crystal & space group & system & theory & remark & defect formation energy at the valence band maximum (q = +3) [eV] & defect formation energy at the valence band maximum (q = +1) [eV] \\
\hline
beta-Ga2O3 & C2/m & interstitial Au, in the growth that favours it most & r2SCAN with HSE06 band edges & further charges may be stable & -0.02 & 2.19 \\